compound & symmetry & case & theory & result \\
\hline
Mg$_{2}$BeZn$_{2}$Te$_{5}$ & I$\bar{4}$m2 & -2.4% uniaxial strain parallel to [110] & optB86b-vdW & ΔE vs. the undeformed cell 1.740 meV per atom; σ$_{uniaxial}$ (tensile > 0) -0.754 GPa \\
ordered Mg$_{0.5}$Cd$_{0.5}$Te$_{0.75}$Se$_{0.25}$ & C2 & T = 300 K & r²SCAN+rVV10 & lattice thermal conductivity 4.1 W/m-K; isotopically pure lattice thermal conductivity 4.1 W/m-K; lattice thermal conductivity including grain-boundary scattering (100 nm grains) 1.9 W/m-K; lattice component of thermal diffusivity 3.3 mm²/s; ρc_v 1.23 MJ/(m³ K); anharmonic phonon line width in % of frequency (heat-capacity-weighted average) 1.5 \\
MgHg$_{2}$S$_{3}$ & Imm2 & - & r²SCAN+rVV10 and r²SCAN & elastic constant C$_{11}$ 88.6 GPa; elastic constant C$_{12}$ 41.7 GPa; elastic constant C$_{13}$ 56.7 GPa; elastic constant C$_{22}$ 87.2 GPa; elastic constant C$_{23}$ 54.8 GPa; elastic constant C$_{33}$ 70.6 GPa \\
GdBO3 & C2/c & at 300 K & r2SCAN & median free path ℓ of the phonons that carry heat 93 nm; thermal-conductivity-weighted median phonon group velocity 3.5 km/s; median τ$_{ph}$ (heat carriers) 22 ps \\
SrCu2SiS3Se & P1 & +1.6% biaxial strain in the (001) plane & PBEsol & ΔE vs. the undeformed cell 4.477 meV per atom; direction-averaged in-plane stress σ$_{ip}$ (positive for tension) 1.966 GPa \\
Ac2CrO6 & C2/c & - & r2SCAN & energy above the convex hull 0.0 meV per atom; cohesive energy of the solid 6.10 eV per atom; crystal density 7.16 g/cc; DFT+SOC formation energy -3.036 eV per atom \\
ThNI & P4/nmm & Th$_{i}$ defect, growth conditions most conducive to defect formation & r²SCAN+rVV10 with HSE06 band edges & defect formation energy with E$_{F}$ halfway between the VBM and CBM 4.18 eV \\
Ca3Ga2N4 & C2/m & - & r2SCAN & average Bader charge of Ca 1.46 e; average Bader charge of Ga 1.42 e; average Bader charge of N -1.81 e \\